DFT results

| Compound | Symmetry | Functional | Remark | Total magnetic moment [μB per formula unit] |
|---|---|---|---|---|
| orthorhombic CrRu₂ZnGa | Pmmn | optB86b-vdW | another spin order may be lower | 1.11 |
| NiBeSi | P-62m | DFT (r2SCAN) | - | 0.00 |
| hexagonal Zr₅Al₃C | P6₃/mcm | DFT (r2SCAN) | - | 0.00 |
| tetragonal ZrGa | I4₁/amd | DFT (PBE) | - | 0.00 |
| hexagonal MnP (manganese phosphide) | P6₃/mmc | DFT (PBEsol) | other calculations of this phase find no net moment | 1.89 |
| L12 FeNi3 | Pm-3m | DFT (r2SCAN) | - | 5.31 |
| cubic CoIrCuZn | F4̄3m | DFT (LDA) | another spin order may be lower | 2.03 |
| tetragonal La₂MnAlO₆ | P4/mmm | DFT (PBE) | doubtful; other calculations of this phase find no net moment | 3.47 |
| monoclinic ZnGa₂SiO₆ | P2/m | DFT (r2SCAN) | - | 0.00 |
| rhombohedral CaSc₂FeSe₆ | R3̄ | SCAN | another spin order may be lower | 4.45 |
| DyMg7 | Im-3m | DFT (PBE) | 4f moments left out | 0.00 |
| V2IrNi2Si4 | P3m1 | DFT (r2SCAN) | another spin order may be lower | 1.86 |